First-principles data

[rVV10] NbZrSTe3 [P3m1, no. 156]: volume of the conventional unit cell (Z = 1) = 163.8 Å³
[r2SCAN+U] Cr3MoO8 [Cmmm, no. 65]: volume of the conventional unit cell (Z = 2) = 242.9 Å³
[r2SCAN meta-GGA] Zr2TaSi [P42/n]: volume of the conventional unit cell = 614.4 Å³, number of formula units Z = 8
[PET-OMat-S (machine-learned potential)] Zr2AsN [P4/mmm, no. 123]: volume of the conventional unit cell = 66.45 Å³, number of formula units Z = 1, volume per atom = 16.61 Å³
[r2SCAN meta-GGA] CsHBr2 [I4/mcm, no. 140]: volume of the conventional unit cell = 559.6 Å³, number of atoms in the cell = 16
[r2SCAN+U] Ca4Mn3O9 [Imm2, no. 44]: volume of the conventional unit cell = 377.6 Å³, number of atoms in the cell = 32
[r2SCAN meta-GGA] Ca2YTh3Sb6 [P-31m]: volume of the conventional unit cell (Z = 1) = 398.9 Å³, volume per atom = 33.24 Å³
[r2SCAN+rVV10] CsK2AgCl4 [Cmcm]: volume of the conventional unit cell = 1002 Å³, number of formula units Z = 4
[revPBE] PbHg2SSe2 [P-3m1, no. 164]: volume of the conventional unit cell (6 atoms) = 155.1 Å³
[DFT-LDA] GaIn3PSb2As [Pm, no. 6]: volume of the conventional unit cell (8 atoms) = 226.5 Å³, volume per atom = 28.32 Å³
[DFT (PBE)] cubic perovskite cesium lead iodide: volume of the conventional unit cell (Z = 1) = 262.8 Å³, volume per atom = 52.56 Å³
[r2SCAN+rVV10] Ca3Mg4Sn4 [Immm, no. 71]: volume of the conventional unit cell (Z = 2) = 575.5 Å³, volume per atom = 26.16 Å³
[MACE-MPA-0 (machine-learned potential)] RbFeO3 [R-3m, no. 166]: volume of the conventional unit cell (hexagonal axes, Z = 6) = 504.6 Å³, volume per atom = 16.82 Å³
[r2SCANh] SrCu2Si2 [I4/mmm, no. 139]: volume of the conventional unit cell (Z = 2) = 172.6 Å³
[r2SCAN meta-GGA] tin selenide [Pmmn, no. 59]: volume of the conventional unit cell (Z = 2) = 111.0 Å³, volume per atom = 27.74 Å³
[r2SCAN-L] V2Al [Cmcm, no. 63]: volume of the conventional unit cell = 166.2 Å³, number of atoms in the cell = 12
[DFT (PBE)] PtZnGa8 [C222, no. 21]: volume of the conventional unit cell = 374.1 Å³, number of formula units Z = 2
[HSE06+D3(BJ)] Hf2Zr2Se5Te3 [Pm, no. 6]: volume of the conventional unit cell = 307.0 Å³, number of formula units Z = 1
[r2SCAN meta-GGA] CaYCuO3 [P21/m, no. 11]: volume of the conventional unit cell (12 atoms) = 171.6 Å³
[r2SCAN meta-GGA] K2ZrPoO6 [Fm-3m]: volume of the conventional unit cell = 560.2 Å³, number of atoms in the cell = 40
[WC] perovskite potassium zinc fluoride: volume of the conventional unit cell = 67.03 Å³, number of atoms in the cell = 5, volume per atom = 13.41 Å³
[r2SCAN meta-GGA] antiperovskite Ca3GeN: volume of the conventional unit cell = 110.0 Å³, number of atoms in the cell = 5
[r2SCAN+rVV10] ReMn2Ga [Fm-3m, no. 225]: volume of the conventional unit cell (Z = 4) = 194.0 Å³
[PET-MAD-S 1.6 (machine-learned potential)] TiAl2 [Cmmm, no. 65]: volume of the conventional unit cell = 188.5 Å³, number of formula units Z = 4